Calculated properties

crystal	space group	theory	result
AsAuNa₂	Cmcm, No. 63	r²SCAN + SOC	valence-band spin splitting 0.00 meV; valence-band spin-splitting strength αv 0.00 eV Å; spin-orbit-induced spin splitting in the conduction band 0.00 meV; spin-splitting coefficient αCB 0.00 eV Å
Pu₂SbTe	P4/mmm, No. 123	r²SCAN+rVV10	m(Sb) -0.17 Bohr magnetons; m(Te) -0.09 Bohr magnetons
ordered Cs₀.₈Rb₀.₂Cl	Immm, No. 71	DFT-HSE06	calculated direct band gap 6.24 eV; calculated band gap with SOC 6.18 eV
AgF₆Li₂Sc	R3, No. 146	DFT-r2SCAN	average Bader volume of Li 3.1 Å³; average Bader volume of Ag 18.5 Å³; average Bader volume of Sc 8.4 Å³; average Bader volume of F 14.2 Å³